r2SCAN meta-GGA predicts that the 119Sn Mössbauer spectrum of hexagonal Y3Rh2IrSn3 (space group P-62m, no. 189) has an isomer shift against CaSnO3 or SnO2 (Sn) of 1.64 mm/s, a quadrupole splitting (Sn) of -0.27 mm/s, a field gradient Vzz (Sn) of 3.12 ×10²¹ V/m² and a field gradient's asymmetry (Sn) of 0.46.
PET-OMat-S (machine-learned potential) gives orthorhombic Ni5Al3 (space group Cmmm, no. 65) ((100) plane strained biaxially by -1%) a lowest optical phonon at the zone centre (negative if imaginary) of 123.8 cm⁻¹.
HSE06 hybrid DFT gives cubic ScHfRh2 (space group Fm-3m, no. 225) (remark: doubtful: this method may have relaxed the cell to another structure than the given one) a volume of 16.9 Å³ per atom.
PET-OMat-S (machine-learned potential) predicts that cubic SrPtGa (space group P213, no. 198) has a lowest optical phonon at the zone centre (negative if imaginary) of 35.86 cm⁻¹.
r2SCAN meta-GGA predicts that monoclinic Pd2Au2In (space group C2/m, no. 12) has a states at Fermi level with spin-orbit coupling of 0.36 per eV per atom.
r2SCAN meta-GGA gives tetragonal SmCr2Si2 (space group I4/mmm, no. 139) an interband ε2 (0.5 eV) of 9.6, an interband ε2 (0.75 eV) of 27, an interband ε2 (1 eV) of 22, an interband ε2 (1.25 eV) of 19, an interband ε2 (1.5 eV) of 13 and an interband ε2 (2 eV) of 27.
r2SCAN meta-GGA predicts that tetragonal Sc2PtZn (space group P4/mmm, no. 123) has a shear modulus of 50.0 GPa, a Young's modulus of 130 GPa, a Poisson ratio of 0.30, a density of 8.06 g/cm³, a hydrostatic bulk modulus of 108 GPa and a universal anisotropy index of 0.63.
r2SCAN+rVV10 predicts that I-42d SiO2(100) on F-43m CdS(110) has a shortest distance across of 2.13 Å.
r2SCAN meta-GGA gives tetragonal Mo2Rh (space group I4/mmm, no. 139) a permittivity at 633 nm (ε1) of -1.1 and a permittivity at 633 nm (ε2) of 40.
RPBE gives the (001) surface of Mn6Co5Ga (space group Cmmm) (remark: on the Mn side of (001), next to Co and Mn) a barrier to splitting adsorbed N2 in RPBE of 0.88 eV, a transition-state energy for splitting N2 in RPBE of 0.70 eV and an energy of N2's fragments side by side in RPBE of -2.35 eV.
r2SCAN with HSE06's shift gives amorphous Sb33Ge5Te62 (remark: a learned potential made the glass; this method failed a lab check: Tauc gap, between like materials) a calculated Tauc gap of 0.756 eV.
r2SCAN+rVV10 gives KAlSe2 (space group C2/c) an energy above hull of 34 meV/atom, a cohesive energy of 3.83 eV/atom and a density of 3.20 g/cm³.
r2SCAN with HSE06 band edges predicts that O vacancy in Ba2MgSi2O7 (space group P-421m) (site 4e at 0.36 0.86 0.75, in the growth that favours it most) (remark: further charges may be stable) has a formation energy with Fermi level at valence band top (charge +1) of -2.09 eV and a formation energy with Fermi level at valence band top (charge 0) of 1.05 eV.
r2SCAN meta-GGA predicts that RbAg3Se2 (space group C2/m) has a bulk modulus of 33 GPa.
HSE06 hybrid DFT predicts that a configurationally random alloy of Bi2Te1.867Se1.133 (space group R-3m, no. 166) has a calculated band gap of 0.76 eV.
r2SCAN+U predicts that monoclinic manganese(IV) carbonate (space group P21/c, no. 14) (temperature: 600 K) has a lattice thermal conductivity (a) of 5.8 W/(m K), a lattice thermal conductivity (b) of 1.8 W/(m K) and a lattice thermal conductivity (c) of 4.3 W/(m K).
r2SCAN meta-GGA predicts that tetragonal ordered Ta0.5Nb0.5O2 (space group I41/a, no. 88) has a density of 7.98 g/cm³, an energy above competing phases of 43 meV/atom and a cohesive energy of 7.13 eV/atom.
r2SCAN+rVV10 gives rhombohedral UHBrCl (space group R3m, no. 160) a quadrupole coupling size (Br) of 25.3 MHz, a highest NQR line (Br) of 12.7 MHz, a field gradient Vzz (Cl) of -0.159 ×10²¹ V/m², a field gradient's asymmetry (Cl) of 0.50, a quadrupole coupling size (Cl) of 0.314 MHz and a highest NQR line (Cl) of 0.164 MHz.
r2SCAN meta-GGA gives CaB2O4 (space group Pbcn) (at 300 K) a median speed (heat carriers) of 4.3 km/s.
r2SCAN meta-GGA gives tetragonal Nb2CoAu (space group P4/mmm, no. 123) a width of hyperbolic range of 0.00 eV and a mean interband ε2 from 800 to 2500 nm of 43.
r2SCAN meta-GGA predicts that monoclinic CsKCdSiTe4 (space group C2/c, no. 15) (temperature: 300) has a lattice thermal conductivity in its best direction at 300 K by the Boltzmann equation in r2SCAN of 0.29 W/(m K), a mean lattice thermal conductivity with one isotope of each element at 300 K by the Boltzmann equation in r2SCAN of 0.25 W/(m K), a share of the heat-carrying phonons' scattering that is by four-phonon collisions at 300 K by the Boltzmann equation in r2SCAN of 16.8 %, a free path beyond which half of the heat is carried at 300 K by the Boltzmann equation in r2SCAN of 18.8 nm, a lattice thermal conductivity along a at 300 K by the Boltzmann equation in r2SCAN of 0.29 W/(m K) and a lattice thermal conductivity along b at 300 K by the Boltzmann equation in r2SCAN of 0.24 W/(m K).
r2SCAN meta-GGA predicts that tetragonal Cs2CuBrCl6 (space group I4/mmm, no. 139) (+1.5% [001]/[100] shear strain) has an electron effective mass of 0.41 electron masses.
HSE06+SOC predicts that negative charge carriers (e⁻) in CuAu-ordered In0.5Ga0.5P has a highest power factor over relaxation time (with a coefficient of at least 100 microvolt per K, 300 K) of 1.5 ×10¹⁰ W/(m K² s) and a highest power factor over relaxation time (with a coefficient of at least 100 microvolt per K, 600 K) of 18 ×10¹⁰ W/(m K² s).
r2SCAN+SOC predicts that Co4AlGe (space group Pmc21) has a spin magnetisation of 0.80 T.
r2SCAN meta-GGA gives tetragonal MgZn2MoN4 (space group I-42m, no. 121) a largest Pockels coefficient of 3.27 pm/V, a largest n3r of 51.8 pm/V and a largest n3r over the permittivity along the field of 4.01 pm/V.
HSE06+D3 gives tetragonal SrTiN2 (space group P4/nmm, no. 129) a formation energy of -1.59 eV per atom.
r2SCAN meta-GGA gives a (3 1 1)-oriented monoclinic Sm2SCl4 surface (space group C2/c, no. 15) (outermost layer a half layer of Cl, subsurface a half layer of Cl and SCl) (remark: 4f levels left out) a tensile surface stress averaged over directions of 0.3 N/m.
r2SCAN meta-GGA gives the (100) surface of Ca7Ni4Sn13 (space group P4/m) (ending in half a plane of Ca over Sn) a tensile surface stress averaged over directions of 1.2 N/m.
r2SCAN+rVV10 predicts that Ag2ScCl5 (space group Cmcm) has a calculated band gap of 2.81 eV.
PET-OMat-S (machine-learned potential) predicts that trigonal Cr3Co4Ge2 (space group P-3m1, no. 164) has a shear modulus (Hill average) of 55.81 GPa, a Young's modulus (Hill average) of 151.2 GPa, an elastic constant C11 of 275.8 GPa, an elastic constant C12 of 131.3 GPa, an elastic constant C13 of 102.3 GPa and an elastic constant C33 of 334.6 GPa.
r2SCAN meta-GGA gives monoclinic ordered Mg0.25Zn0.75Se (space group Cm, no. 8) (Cm chemical order, 46% hetero-pairs) an energy relative to the Cm order with 42% unlike pairs of -1.318 meV/atom.
r2SCAN meta-GGA gives a (1 0 2)-oriented monoclinic silver(I) sulfite surface (space group P21/c, no. 14) a surface energy of 0.28 J/m².